Calculated properties

Task: estimate the r2SCAN+U result for BaInCrF6 (P3m1).
Answer: CBM effective mass 6.00 m₀

Q: What does HSE give for Na<sub>2</sub>LiMnF<sub>6</sub> (P2<sub>1</sub>/c, monoclinic)?
A: The theoretical energy band gap is 3.58 eV.

Q: What does HSE give for Zn2GeSe4 (I-42m)?
A: The lattice thermal conductivity κ<sub>a</sub> at 300 K (Boltzmann transport, HSE06 hybrid functional) is 5.44 W/(m K), the lattice thermal conductivity κ<sub>b</sub> at 300 K from HSE06 BTE calculations is 5.44 W/(m K), the HSE06 κ<sub>ph</sub>(300 K) along the crystallographic c axis from the Peierls–Boltzmann equation is 9.03 W/(m K), the HSE06 BTE mean free path Λ<sub>50</sub> at 50% thermal conductivity accumulation at 300 K is 87.5 nm, the mean phonon thermal conductivity κ<sub>ph</sub> at 300 K for isotopically pure material (Boltzmann transport, HSE06) is 6.82 W/(m K) and the 4ph share of the total scattering rate of heat-carrying phonons at 300 K (HSE06 phonon BTE) is 9.5 %.

Task: estimate the r²SCAN result for PbZr(PO<sub>4</sub>)<sub>2</sub> (C2/m, monoclinic).
Answer: shortest P–O bond length 1.51 Å, shortest Zr–O bond length 2.03 Å and shortest Pb–O bond length 2.60 Å

Q: What does GGA-PBEsol give for LiMgPtBi (F-43m, cubic)?
A: The D<sub>calc</sub> is 9.949 g/cm3, the avg. NN distance r<sub>NN</sub> is 2.868 Å, the lattice parameter along the a axis is 6.624 Å and the Bi-site bond length averaged over the 8 nearest neighbours is 2.868 Å.

Q: What does HSE give for Cu4Ga3BTe8 (C2)?
A: The theoretical E<sub>g</sub> (with SOC) is 1.25 eV.

Q: What does r²SCAN give for tetragonal ZnK2RbH5 (I4/mcm, No. 140)?
A: The CBM effective mass is 0.71 m₀.

Q: What does r2SCAN+rVV10 give for PbBi<sub>2</sub>Po<sub>4</sub> (R-3m, rhombohedral)?
A: The hole effective mass in the ab plane is 0.11 m₀ and the c-axis hole effective mass is 0.17 m₀.